Calculated properties

* orthorhombic Cd₄BeTe₅ (Imm2), temperature: 300: Boltzmann equation in r2SCAN+rVV10 average lattice thermal conductivity at 300 K (r2SCAN+rVV10) 3.23 W/m·K, minimum principal component of κph(300 K) from the BTE at the r²SCAN level 2.85 W/m·K, max-to-min anisotropy ratio of the phonon thermal conductivity at 300 K from r²SCAN BTE calculations 1.29, mean relative phonon linewidth at 300 K (BTE, r2SCAN) 1.93 %, proportion of κL due to wave-like phonon tunnelling at 300 K (Boltzmann equation, r2SCAN) 2.83 %
* In4Ga3AlSb8 (Pm), Hg substituting for Ga (site 1 of 3), 1 in 6: HSE06 computed largest gap near EF 0.239 eV, computed E_gap (HOMO-LUMO) 0.000 eV
* Sr2Pt3O8 (C2/m): r²SCAN hull distance 0.0 meV atom⁻¹, cohesive energy per atom 4.83 eV/atom, density 8.02 g/cm³, formation energy with SOC -1.516 eV/atom
* Zn2Ga2Al2As4SeS (P3m1): HSE06 E_form -0.64 eV/atom
* triclinic Ag₅Sn₂ (P1̄): PET-MAD-S 1.6 (machine-learned potential) (remark: without LO-TO splitting) maximum zone-center phonon frequency (no LO-TO splitting) 137 cm^-1
* HgPb3Se4 (P-43m): GAM E_form -0.26 eV/atom
* rhombohedral Ba₂CaB₂N₄(101̄1) surface (R3̄m): r2SCAN+rVV10 surface energy per unit area 0.91 J m⁻²
* MoSe₂(0001)/RbN₃(112) heterostructure: r2SCAN+rVV10 with HSE06 band edges barrier height for holes going from MoSe₂ to RbN₃ 0.42 eV, barrier height for electrons going from RbN₃ to MoSe₂ -3.74 eV
* cubic OsIr₇ (Fm3̄m): MS0 E_form 0.01 eV/atom
* Mg2CoV2O8 (Cmce): r2SCAN+U V a-axis RMS displacement at 298 K 0.065 Å, root-mean-square displacement of vanadium atoms along b at 298 K 0.059 Å, rms displacement of V along c at 298 K 0.061 Å, O a-axis RMS displacement at 298 K 0.079 Å, root-mean-square displacement of oxygen atoms along b at 298 K 0.079 Å, rms displacement of O along c at 298 K 0.079 Å
* tetragonal Cs₂SiH₅F (I4mm): r²SCAN elastic stiffness constant C11 31.7 GPa, elastic stiffness constant C12 12.7 GPa, elastic stiffness constant C13 11.6 GPa, elastic stiffness constant C33 24.1 GPa, elastic stiffness constant C44 7.9 GPa, elastic stiffness constant C66 7.6 GPa
* trigonal CsGeSbBr₆ (P312): r2SCAN+rVV10 hull distance 67 meV atom⁻¹, cohesive energy per atom 2.76 eV/atom, density 3.73 g/cm³, formation energy with SOC -0.912 eV/atom
* rhombohedral AlCr₂VO₆ (R3): r2SCAN+U magnetization 0.24 T
* tetragonal Rb₂AgAuH₆(100) surface (I4/mmm), 11.7 Å thick film: LDA valence band maximum below the vacuum level 4.87 eV
* trigonal CaScCu₂Si₂ (P3̄m1): HSE06 C33 92.85 GPa, C44 41.63 GPa, Poisson's ratio (Voigt–Reuss–Hill average) 0.233, vL (polycrystal) 5.958 km s⁻¹, speed of sound (shear waves, polycrystal) 3.514 km s⁻¹, Debye temperature from elastic wave velocities 443.6 K
* cubic Au₄Si (Im3̄m): r²SCAN computed electronic band gap Eg with SOC included 0.00 eV